GaNi2Ti2 (101) [No. 136] / the study of adsorption in HSE06 (starting from r2SCAN's structures) / adsorption energy of O by HSE06: -1.66 eV / adsorption energy of N by HSE06: -1.79 eV / adsorption energy of N less that of O by HSE06: -0.138 eV